Simulation summary

[r²SCAN] cubic MnNiSn in #216: Debye characteristic temperature from elastic data = 317.1 K
[SevenNet-0 (machine-learned potential)] orthorhombic Sr₂CaF₆ in #71: Debye characteristic temperature from elastic data = 380.1 K
[HSE] MnAlSn in I4mm: Debye characteristic temperature from elastic data = 483.5 K
[GGA-PBEsol] tetragonal AgCrRh₂ in #123: Debye characteristic temperature from elastic data = 388.3 K
[GFN1-xTB (tight binding)] orthorhombic Ga₅BP₆ in #25: Debye characteristic temperature from elastic data = 400.7 K
[EAM (force field)] monoclinic Mo₂Co₃Pt₄ in #12: Debye characteristic temperature from elastic data = 264.2 K
[GGA-PBEsol] Pb6S5Se in C2/m: Debye characteristic temperature from elastic data = 226.4 K
[GGA-PBEsol] orthorhombic PtAg₅ in #65: Debye characteristic temperature from elastic data = 246.6 K
[GGA-PBEsol] gamma′-Ni3Al in Pm-3m: Debye characteristic temperature from elastic data = 528.0 K [expt.: Debye temperature 360 K (X-ray diffraction)]